Computed values

A (110) film of Zr3RhN (about 9 Å thick (on the ordered crystal's own axes), with Ti for the outermost Zr) was studied in hybrid DFT (HSE06), where its calculated band gap E_g equals 0.0 eV.

Within r2SCAN+rVV10, In2TeS5 (space group P1, no. 1) is found to have a second-order elastic constant C45 of -1.3 GPa, a second-order elastic constant C46 of -3.6 GPa and a second-order elastic constant C56 of 0.2 GPa.

Within DFT (r2SCAN), Ba3Pd4Sn2 (space group C2/m, no. 12) is found to have a Ba 5d projected DOS at the Fermi level (states/eV per Ba atom) of 0.44, a Pd 4d projected DOS at the Fermi level (states/eV per Pd atom) of 0.27, a Sn 5s projected DOS at the Fermi level (states/eV per Sn atom) of 0.057 and a Sn 5p projected DOS at the Fermi level (states/eV per Sn atom) of 0.91.

Within r2SCAN+U, Rb2KFeOF5 (space group I4mm, no. 107) is found to have a site-projected magnetic moment of Fe of 3.13 μ_B and a site-projected magnetic moment of O of 0.08 μ_B.

Tl2Te (space group P-3m1, no. 164) (+4.5% biaxial strain in the (0001) plane, other dimensions held) was studied in DFT (r2SCAN), where its mean in-plane stress σ_∥ (positive = tensile) equals 1.803 GPa.

Within r2SCAN+U, Nb3W(PO4)6 (space group R3) is found to have a Nb 4d orbital occupancy per atom of 2.5, a mean energy of the filled niobium 4d states measured from the valence band edge of -7.09 eV, a W 5d orbital occupancy per atom of 3.9, a mean energy of the filled tungsten 5d states measured from the valence band edge of -2.63 eV, a P 3p orbital occupancy per atom of 1.0 and a mean energy of the filled phosphorus 3p states measured from the valence band edge of -7.67 eV.

Within DFT (r2SCAN), a-Co71Mo6B5P18 (remark: a learned potential made the glass; this method failed its lab check) is found to have a lattice thermal conductivity at 300 K of 0.83 W/m·K.

Sr4SbAsBr2 (space group P2_1/m, no. 11) was studied in HSEsol, where its calculated band gap E_g equals 1.5 eV.